First-principles data

According to LDA, Sn<sub>3</sub>O<sub>4</sub> (P2<sub>1</sub>/c) has a cell volume V (14 atoms) of 218.1 Å³.
At the PBE level, Na<sub>2</sub>Al<sub>2</sub>SiAs (P4mm) shows a cell volume of 130.7 Å³ and a number of atoms in the cell of 6.
At the PBEsol level, Ni<sub>3</sub>Al<sub>4</sub> (C2/m) shows a unit-cell volume of 196.1 Å³ and a number of atoms in the cell of 14.
According to PET-OMAD-S (machine-learned potential), VB<sub>3</sub> (R-3m) has a unit cell volume (hexagonal axes, 24 atoms) of 198.9 Å³ and a volume per atom of 8.287 Å³.
According to LDA, InGaSeTe (P-6m2) has a cell volume of 231.2 Å³ and a number of atoms in the cell of 8.
According to r2SCAN, Rh<sub>2</sub>VGe (Fm-3m) has a unit-cell volume of 223.0 Å³, a number of atoms in the cell of 16 and a volume per atom of 13.94 Å³.
According to r2SCAN, VCoIr (P6<sub>3</sub>/mmc) has a unit cell volume (6 atoms) of 75.06 Å³.
At the r2SCAN+D4 level, LuOCl (R-3m) shows a unit cell volume (hexagonal axes, 18 atoms) of 330.1 Å³.
According to r2SCAN, SiTe2 (Ibam) has a conventional cell volume (Z = 4) of 450.8 Å³.
At the PBEsol level, RaPbCl6 (R-3) shows a conventional cell volume (hexagonal axes) of 649.1 Å³ and a number of formula units Z of 3.
According to PBEsol, Si<sub>4</sub>CSn<sub>3</sub> (Cm) has a unit cell volume of 355.9 Å³, a number of atoms in the cell of 16 and a volume per atom of 22.24 Å³.
At the r2SCAN+rVV10 level, Mg2Zn3Se5 (I-4m2) shows a unit cell volume of 477.2 Å³ and a number of formula units Z of 2.
According to vdW-DF3-opt2, CuAuSn (I4/mmm) has a cell volume of 219.2 Å³ and a number of formula units Z of 4.
At the PET-OMat-S (machine-learned potential) level, CoAuBi3 (P21/m) shows a volume of the conventional unit cell of 253.9 Å³ and a number of atoms in the cell of 10.
At the r2SCAN+D3(BJ) level, CH<sub>3</sub>SiNO (Pnma) shows a volume of the conventional unit cell of 340.3 Å³ and a number of atoms in the cell of 28.
At the r2SCAN level, CsRbLiCdF<sub>6</sub> (F-43m) shows a volume of the conventional unit cell (Z = 4) of 623.1 Å³ and a volume per atom of 15.58 Å³.